DFT results

BaNi3 (R-3m), (0001) biaxial strain, ε = -1.5%
functional: r2SCAN meta-GGA
lattice constant a: 4.025 angstrom
cell parameter along the c axis: 16.01 angstrom
theoretical density: 6.951 g/cc
avg. NN distance r_NN: 2.480 angstrom
smallest first-neighbour distance of nickel: 2.336 angstrom
longest Ni–X distance (X = first-shell neighbor): 2.374 angstrom

RbTaV2O8 (Pnma)
functional: r2SCAN + spin-orbit coupling
valence-band spin-splitting energy: 0.00 meV
valence-band spin-splitting constant: 0.00 eV Å
CB spin splitting: 0.00 meV
conduction-band spin-splitting constant α: 0.00 eV Å

Ba4In2Te2Se5 (P4/mbm)
functional: r2SCAN+rVV10
pressure derivative of the highest mode frequency: 5.1 cm-1/GPa
Grüneisen parameter γ_i of the highest-wavenumber mode: 0.71
γ_min for phonon modes with ω ≥ 50 cm-1: 0.1
K_0: 34 GPa

La4Ir2Sn3Ge2 (C2/m)
functional: r2SCAN meta-GGA
volume: 25.7 Å³ per atom

low-BaSi2O5
functional: r2SCAN meta-GGA
lattice vibrational free energy at 50 K: 88 meV/atom
lattice vibrational free energy at 100 K: 86 meV/atom
lattice vibrational free energy at 200 K: 76 meV/atom
lattice vibrational free energy at 298 K: 60 meV/atom
lattice vibrational free energy at 600 K: -20 meV/atom
lattice vibrational free energy at 1000 K: -179 meV/atom

Cu3Nb on amorphous SiO2
functional: r2SCAN with HSE06 band edges
remark: a learned potential made the glass; doubtful
hole Schottky barrier: 5.07 eV

SrYPd10 (Pmmm)
functional: r2SCAN meta-GGA
resistivity × MFP, worst axis: 18.9 ×10⁻¹⁶ Ω m²

Nb3Se4 (P6_3/m)
functional: r2SCAN meta-GGA
λ: 0.71
percentage of the electron-phonon coupling constant λ from the three lowest branches: 24 %
superconducting transition temperature: 4.6 K
anisotropic T_c: 5.2 K
critical temperature T_c estimated with McMillan's equation: 5.1 K
T_c^AD: 5.3 K
expt.: superconducting temperature 2 K (Nb3Te4 type)